Calculated properties

IrBi2O6 in No. 7 was studied in HSE06, where its electron mass in the lightest direction equals 0.53 m_e, its electron mass in the heaviest direction equals 29 m_e, its electron density of states mass equals 1.5 m_e, its effective density of conduction states at 300 K equals 4.8e+19 per cm³, its hole mass equals 1.8 m_e and its hole mass in the lightest direction equals 1.0 m_e. Within HSE06+SOC, stannite-type copper cadmium tin selenide is found to have an electron mass in the lightest direction of 0.082 m_e, an electron mass in the heaviest direction of 0.094 m_e, an electron density of states mass of 0.080 m_e, an effective density of conduction states at 300 K of 5.7e+17 per cm³, a hole mass of 0.71 m_e and a hole mass in the lightest direction of 0.69 m_e.